First-principles data

r²SCAN run on Ca2Ge7O16 (P-4b2) (remark: signs depend on the cell's orientation) finished: ionic contribution to the electro-optic coefficient r13 = 0.19 pm/V, ionic contribution to the electro-optic coefficient r51 = -0.27 pm/V
r²SCAN run on La4O4Se3 (Amm2) (remark: signs depend on the cell's orientation) finished: ionic contribution to the electro-optic coefficient r51 = 5.30 pm/V, ionic contribution to the electro-optic coefficient r13 = 6.91 pm/V, ionic contribution to the electro-optic coefficient r33 = 1.02 pm/V, ionic contribution to the electro-optic coefficient r23 = -0.08 pm/V, ionic contribution to the electro-optic coefficient r42 = -0.08 pm/V
r²SCAN run on MgTiSiO5 (Cc) (remark: signs depend on the cell's orientation) finished: ionic contribution to the electro-optic coefficient r33 = -79.9 pm/V, ionic contribution to the electro-optic coefficient r53 = 37.5 pm/V, ionic contribution to the electro-optic coefficient r31 = 32.3 pm/V, ionic contribution to the electro-optic coefficient r13 = -27.1 pm/V, ionic contribution to the electro-optic coefficient r51 = -17.0 pm/V, ionic contribution to the electro-optic coefficient r11 = 11.5 pm/V